DFT results

AlGaAs₂(001) with a Sc₃Si₅ overlayer by r²SCAN with HSE06 band edges (remark: this method failed a lab check: a barrier's change between two contacts on one III–V crystal; this method failed a lab check: a barrier's change between two nitrides or other such compounds on Si or Ge) => n-SBH 0.822 eV, p-SBH 0.917 eV
rhombohedral ordered Si₀.₅Ge₀.₃Sn₀.₂ [R3m], 4 GPa by PET-OMat-S (machine-learned potential) => frequency of the lowest Γ-point optical mode (negative values denote imaginary frequencies) 32.71 cm⁻¹
orthorhombic AuPdLaCa [Amm2] by r²SCAN => Fermi-level density of states g(EF) in the presence of SOC 0.60 per eV per atom
monoclinic PbCa₂BaCl₈ [P2/m] by r²SCAN+rVV10 => occupied Cl 3p band centre relative to the VBM -1.66 eV
GeS(100)/cubic CdSe(110) by r²SCAN+rVV10 with HSE06 band edges => valence band offset Ev(GeS) − Ev(CdSe) 0.84 eV, conduction band offset Ec(GeS) − Ec(CdSe) 1.14 eV
Na2Tl3I3Br2 [I4/mmm] by r²SCAN+rVV10 => hole eff. mass (ab plane) 0.39 m_0
Fm-3m CaSe(100) on Ibam SiSe2(010) by r²SCAN+rVV10 => work of interfacial separation 0.36 J m⁻², shortest nearest-neighbour distance across the interface 3.13 Å, interface dipole barrier 0.31 eV
BaS3 [P-421m], holes by r²SCAN+SOC => thermoelectric power at 600 K and a carrier density of 1e+18 cm⁻³ 713 uV/K, thermoelectric power at 600 K and a carrier density of 1e+19 cm⁻³ 515 uV/K, thermoelectric power at 600 K and a carrier density of 1e+20 cm⁻³ 322 uV/K, thermoelectric power at 600 K and a carrier density of 1e+21 cm⁻³ 157 uV/K
rhombohedral Nb₅TaN₆ [R32] by SevenNet-l3i5 (machine-learned potential) => frequency of the lowest Γ-point optical mode (negative values denote imaginary frequencies) 152.4 cm⁻¹
tetragonal HgRb₂Cl₂F₂ [I4/mmm] by optB86b-vdW => volumetric mass density 4.58 g/cc, formation energy with respect to competing phases -23 meV per atom
rhombohedral IrTi₃Zr₂ [R-3m] by r²SCAN => E_form -0.5 eV atom⁻¹
rutile GeO2 [P42/mnm], S on O's site, in the growth that favours it most by r²SCAN with HSE06 band edges (remark: further charges may be stable) => formation energy at the VBM for charge state 0 3.98 eV